{"compound": "BiSbS3", "space_group": "P21/m, No. 11", "method": "r2SCAN", "unit cell volume (Z = 2) [Å³]": 296.9}
{"compound": "Zn5SSe4", "space_group": "I-4m2", "method": "SOGGA", "unit cell volume [Å³]": 430.3, "number of formula units Z": 2}
{"compound": "Sc2MoMn6", "space_group": "I41/amd, No. 141", "method": "r2SCAN", "unit cell volume [Å³]": 568.1, "number of formula units Z": 4, "volume per atom [Å³]": 15.78}
{"compound": "RaCd30S31", "space_group": "R-3, No. 148", "method": "r2SCAN", "unit cell volume (hexagonal axes) [Å³]": 3856, "number of formula units Z": 3}
{"compound": "LaAu4Zn6", "space_group": "P-6m2, No. 187", "method": "r2SCAN", "unit cell volume [Å³]": 197.8, "number of atoms in the cell": 11, "volume per atom [Å³]": 17.98}
{"compound": "PdAg", "space_group": "P4/nmm, No. 129", "method": "PBEsol", "unit cell volume [Å³]": 62.04, "number of atoms in the cell": 4}
{"compound": "Ni2AlSi2", "space_group": "P-3m1, No. 164", "method": "SevenNet-l3i5 (machine-learned potential)", "unit cell volume [Å³]": 63.55, "number of atoms in the cell": 5}
{"compound": "NaInSe2", "space_group": "P-3m1, No. 164", "method": "HSE06", "unit cell volume [Å³]": 96.85, "number of formula units Z": 1, "volume per atom [Å³]": 24.21}
{"compound": "Ta2S5", "space_group": "I4/mmm, No. 139", "method": "PET-MAD-S 1.6 (machine-learned potential)", "unit cell volume (14 atoms) [Å³]": 473.1}
{"compound": "Y2MoN4", "space_group": "Fddd, No. 70", "method": "r2SCAN", "unit cell volume [Å³]": 829.4, "number of formula units Z": 8}
{"compound": "Ba5Ta3NbO15", "space_group": "P3m1", "method": "MACE-MPA-0 (machine-learned potential)", "unit cell volume (Z = 1) [Å³]": 359.7, "volume per atom [Å³]": 14.99}
{"compound": "ZrPt", "space_group": "Cmcm", "method": "optB86b-vdW", "unit cell volume [Å³]": 152.1, "number of formula units Z": 4, "volume per atom [Å³]": 19.01}
{"compound": "Ga3InN4", "space_group": "Cm, No. 8", "method": "MACE-MPA-0 (machine-learned potential)", "unit cell volume [Å³]": 202.2, "number of formula units Z": 2, "volume per atom [Å³]": 12.64}
{"compound": "Pt3CoSi4", "space_group": "Pm, No. 6", "method": "PBE", "unit cell volume (8 atoms) [Å³]": 115.1}
{"compound": "Sc2Ru4GaIn", "space_group": "P4/mmm, No. 123", "method": "r2SCAN", "unit cell volume [Å³]": 125.4, "number of formula units Z": 1}
{"compound": "Ni7In3", "space_group": "C2/m", "method": "SevenNet-0 (machine-learned potential)", "unit cell volume [Å³]": 272.0, "number of formula units Z": 2}
{"compound": "Ta2RuPdSn2", "space_group": "I-42d, No. 122", "method": "MACE-MPA-0 (machine-learned potential)", "unit cell volume [Å³]": 477.7, "number of atoms in the cell": 24}
{"compound": "HgCaC4N4S4", "space_group": "I-4, No. 82", "method": "vdW-DF3-opt1", "unit cell volume [Å³]": 513.9, "number of formula units Z": 2, "volume per atom [Å³]": 18.35}
{"compound": "Li11Si6As5Te22", "space_group": "C2, No. 5", "method": "r²SCAN+rVV10", "unit cell volume (88 atoms) [Å³]": 2380, "volume per atom [Å³]": 27.04}
{"compound": "CuAgN2C2O2", "space_group": "C2/m", "method": "LDA", "unit cell volume [Å³]": 214.1, "number of formula units Z": 2}
{"compound": "strontianite (strontium carbonate)", "method": "r²SCAN+rVV10", "unit cell volume (Z = 4) [Å³]": 253.4}
{"compound": "PbSn(BO3)2", "space_group": "R-3, No. 148", "method": "r²SCAN+U", "unit cell volume (hexagonal axes, 30 atoms) [Å³]": 363.6, "volume per atom [Å³]": 12.12}
{"compound": "GeSi5", "space_group": "C222", "method": "PBEsol", "unit cell volume [Å³]": 490.8, "number of formula units Z": 4, "volume per atom [Å³]": 20.45}
{"compound": "BaTi2As2O", "space_group": "P4/mmm, No. 123", "method": "r2SCAN", "unit cell volume (6 atoms) [Å³]": 120.9, "volume per atom [Å³]": 20.15}